First-principles data

- Fm-3m CaSe(100)/P-4m2 AlInAs2(001) [zincblende (100)]: r²SCAN+rVV10 ideal work of separation 0.821 J m⁻², minimum atom–atom distance between film and substrate 3.04 Å, interfacial dipole -1.14 eV
- R-3m LaCuO2(01-12)/R-3m AgScO2(11-20): r²SCAN+rVV10 ideal work of separation 1.12 J m⁻², minimum atom–atom distance between film and substrate 2.08 Å, interfacial dipole -0.15 eV
- W(110) on LiCl(001) (rock salt structure): r²SCAN+rVV10 (remark: this method failed a lab check: a work of adhesion's change between two substrates) ideal work of separation 0.460 J m⁻², metal–substrate work of adhesion Wa (not exceeding 2σ_metal) 0.464 J m⁻², contact angle 152 deg
- P6_3/mcm Zr5Si3(10-11)/I4/mcm CuAl2(101): r²SCAN+rVV10 ideal work of separation 3.49 J m⁻², minimum atom–atom distance between film and substrate 2.42 Å, contact potential difference -1.25 eV
- P2_1/c BaO2H2(001)/I-42d CuInS2(101): r²SCAN+rVV10 ideal work of separation 0.802 J m⁻², minimum atom–atom distance between film and substrate 2.07 Å, interfacial dipole -2.01 eV
- Fm-3m BaS(100)/P2_12_12_1 BaSiO3(001): r²SCAN+rVV10 ideal work of separation 0.817 J m⁻², minimum atom–atom distance between film and substrate 2.64 Å, interfacial dipole 0.903 eV
- Pm-3m MgAg(110)/P6_3/mmc Na3P(10-11): r²SCAN+rVV10 (remark: this method failed a lab check: work of separation) ideal work of separation 0.75 J m⁻²
- P6_3/mcm Sc5Ge3(10-10)/Pmc2_1 AlInN2(100) [wurtzite (11-20)]: r²SCAN+rVV10 (remark: this method failed a lab check: work of separation) ideal work of separation 3.10 J m⁻²
- P63/mmc Re(0001) on R-3m RbLaO2(0001): r²SCAN+rVV10 (remark: this method failed a lab check: work of separation) ideal work of separation 0.454 J m⁻²
- Pm-3m RbCaF3(110) on Fm-3m SnF3(110), fit 2: r²SCAN+rVV10 ideal work of separation 0.828 J m⁻², minimum atom–atom distance between film and substrate 2.04 Å, interfacial dipole -0.706 eV
- I4/mmm WSi2(110)/I4/mmm K2HgO2(001): r²SCAN+rVV10 (remark: this method failed a lab check: work of separation) ideal work of separation 0.34 J m⁻²
- Sn(100)/MgGa2O4(001) stack: r²SCAN+rVV10 (remark: this method failed a lab check: a work of adhesion's change between two substrates) ideal work of separation 0.39 J m⁻², metal–substrate work of adhesion Wa (not exceeding 2σ_metal) 0.39 J m⁻², contact angle 110 deg